compound & space group & functional & result \\
\hline
ditungsten boride (W$_2$B) & I4/mcm & GGA-PBEsol & cell volume V (Z = 4) 145.6 Å³ \\
PbP$_2$N$_4$ & P6$_3$ & r²SCAN & unit cell volume (42 atoms) 525.4 Å³ \\
CuInSn & R$\bar{3}$m & WC & volume of the unit cell (hexagonal axes) 387.3 Å³; number of formula units Z 6; volume per atom 21.51 Å³ \\
InGa$_2$NAs$_2$ & Imm2 & GGA-PBEsol & unit cell volume 239.1 Å³; number of atoms in the cell 12 \\
NaAcPo2 & R-3m & r2SCAN+rVV10 & unit cell volume (hexagonal axes, 12 atoms) 461.9 Å³ \\
TlF & P4/nmm & r2SCAN+rVV10 & conventional cell volume (Z = 2) 81.36 Å³ \\
Cu$_2$GaAlO$_4$ & P$\bar{3}$m1 & optB88-vdW & volume of the conventional unit cell (8 atoms) 85.67 Å³ \\
Ni$_4$InSb & F$\bar{4}$3m & r²SCAN & unit cell volume (Z = 4) 330.7 Å³; volume per atom 13.78 Å³ \\
NbNi$_3$Ge$_2$ & P6$_3$/mmc & SOGGA & volume of the conventional unit cell 150.9 Å³; number of formula units Z 2 \\
magnesium indium sulfide (MgIn$_2$S$_4$) & P6$_3$mc & rev-vdW-DF2 & cell volume V (14 atoms) 333.2 Å³ \\
IrNi$_5$ & P$\bar{6}$2m & GGA-PBEsol & volume of the conventional unit cell (6 atoms) 66.74 Å³ \\
anti-CdI2-type tantalum hemicarbide & - & GGA-PBEsol & volume of the conventional unit cell (Z = 1) 40.83 Å³; volume per atom 13.61 Å³ \\
Ag2HgGeO2Te2 & No. 5 & GGA-PBEsol & cell volume V 336.9 Å³; number of atoms in the cell 16 \\
Rh$_2$Pt$_5$B & P3m1 & r²SCAN & unit cell volume (Z = 1) 111.0 Å³; volume per atom 13.87 Å³ \\
CuHfTiAs3 & Pmm2 & GGA-PBEsol & conventional cell volume (6 atoms) 99.60 Å³; volume per atom 16.60 Å³ \\
NbMo4 & I4/m & SG4 & volume of the unit cell 157.4 Å³; number of formula units Z 2 \\
Ir4Co & I4/m & SCAN+rVV10 & unit cell volume (10 atoms) 130.3 Å³ \\
InBiOF$_5$ & C2/m & SevenNet-0 (machine-learned potential) & unit-cell volume (32 atoms) 495.3 Å³ \\
gallium antimonide (GaSb) & Pa$\bar{3}$ & PET-OMAD-S (machine-learned potential) & cell volume 416.3 Å³; number of atoms in the cell 16; volume per atom 26.02 Å³ \\
Ti3Ni20P6 & Fm-3m & GGA-PBEsol & conventional cell volume 1305 Å³; number of formula units Z 4; volume per atom 11.25 Å³ \\
K$_3$AgO$_2$ & Ibam & vdW-DF-cx & volume of the conventional unit cell 488.7 Å³; number of formula units Z 4 \\
Li$_6$Dy$_4$S$_9$ & P3m1 & r²SCAN & cell volume V 378.3 Å³; number of atoms in the cell 19 \\
Al$_2$MoO$_6$ & P2$_1$/c & r²SCAN & unit cell volume (36 atoms) 391.3 Å³; volume per atom 10.87 Å³ \\
Pt$_3$Au & P4/mmm & LDA & unit cell volume (Z = 1) 60.66 Å³ \\